Computed values

compound  space group  method  result
AcPt3  Pm-3m  DFT-r2SCAN  conventional cell volume (Z = 1) 79.48 Å³; volume per atom 19.87 Å³
GeSbO2I  I4mm  DFT-r2SCAN  conventional cell volume 193.5 Å³; number of formula units Z 2
GePbCSn  P3m1  DFT-PBE  conventional cell volume (8 atoms) 186.9 Å³
Ti-Cr compound TiCr2  Fd-3m  HSEsol  conventional cell volume (24 atoms) 304.1 Å³